- Nb5Ru6Au (Immm, orthorhombic), 99Ru Mössbauer spectrum: DFT-r2SCAN average Mössbauer isomer shift (IS) referenced to ruthenium metal -0.09 mm/s
- Y2NbRu5Si2 (P4/mbm, tetragonal), 99Ru Mössbauer spectrum: DFT-r2SCAN average Mössbauer isomer shift (IS) referenced to ruthenium metal -0.26 mm/s
- HfRuGe2 (Pbam, orthorhombic), 99Ru Mössbauer spectrum: DFT-r2SCAN average Mössbauer isomer shift (IS) referenced to ruthenium metal -0.47 mm/s